First-principles data

Task: estimate the r²SCAN+rVV10 with HSE06 band edges result for V_{Se} in monoclinic HgMg₂Se₃ (Cc, monoclinic) (4a (0.37, 0.09, 0.12)).
Answer: E(0/2+) - E_VBM 1.06 eV, E_CBM - E(0/2+) 1.14 eV, E(2−/0) - E_VBM 2.00 eV and E_CBM - E(2−/0) 0.20 eV

Q: What does DFT (r2SCAN) give for triclinic La₅C₂Cl₉ (P1̄, triclinic)?
A: The elastic stiffness C44 is 15.0 GPa, the elastic stiffness C55 is 13.3 GPa, the elastic stiffness C66 is 18.7 GPa, the elastic stiffness C14 is 1.5 GPa, the elastic stiffness C15 is -1.3 GPa and the elastic stiffness C16 is 3.8 GPa.

Q: What does DFT (r2SCAN) give for monoclinic SnPbSSe (P2/m, monoclinic) ((010) biaxial strain, ε = -0.8%)?
A: The lowest q = 0 optical phonon frequency ν_opt (minus sign if imaginary) is -83.68 1/cm.

Task: estimate the hybrid DFT (HSE06) result for orthorhombic Ta₂HfC₂(010) (Immm, orthorhombic) (d_slab = 8.6 Å).
Answer: work function φ 3.7 eV

Task: estimate the r²SCAN+rVV10 result for rhombohedral Ga₂NaRbBr₈ (R3̄, rhombohedral).
Answer: energy above the convex hull 0.0 meV/atom, cohesive energy of the solid 2.97 eV per atom and ρ_calc 3.90 g/cc

Task: estimate the r²SCAN+SOC result for holes in rhombohedral ordered Na₀.₅Li₂.₅Sn₂ (R3m, rhombohedral) (remark: The undoped crystal's own electrons and holes change the coefficient by 10 μV/K or more up to 10²¹ per cm³ at 300 K, up to 10²¹ at 600 K and up to 10²¹ at 900 K, and the second set's often at heavier doping and lower temperature too. Those values, of which some even have their sign reversed, hang on the overlap, and on giving electrons and holes the same relaxation time. r2SCAN can close a real gap. HSE06 gives these bands no gap).
Answer: Seebeck coefficient at 900 K and a carrier concentration of 1e+18 cm⁻³ -25 uV/K, Seebeck coefficient at 900 K and a carrier concentration of 1e+19 cm⁻³ -25 uV/K and Seebeck coefficient at 900 K and a carrier concentration of 1e+20 cm⁻³ -25 uV/K

Task: estimate the r²SCAN+U result for tetragonal Cu₂GdTlF₈ (I422, tetragonal).
Answer: Js 0.60 T

Task: estimate the r²SCAN+rVV10 result for monoclinic V₄SnO₁₂(100) (C2, monoclinic).
Answer: surface ionisation energy 8.8 eV